Computed values

TM gives Ge3Si2C (space group P3m1) (remark: doubtful: the average over energy may be far from the value at the Fermi level itself, and can even change the other way) an electronic DOS in a window of about ±0.4 eV centered on the Fermi energy of 0.143 states/eV per atom.
DFT-PBEsol predicts that the neutral platinum vacancy (V_Pt) (site 4 of 5) in TiPt12Sn3 (space group No. 123) (32-atom host supercell) has an electronic DOS in a window of about ±0.4 eV centered on the Fermi energy of 0.355 states/eV per atom.
r2SCAN+SOC gives Nb6CP2 (space group No. 12) an electronic DOS in a window of about ±0.4 eV centered on the Fermi energy of 0.434 states/eV per atom.
MS-PBEl predicts that PuCo2Si2 (space group No. 69) (remark: doubtful) has an electronic DOS in a window of about ±0.4 eV centered on the Fermi energy of 1.405 states/eV per atom, a degree of spin polarisation around EF of 67.25 % and a largest atomic spin magnetic moment of 4.874 Bohr magnetons.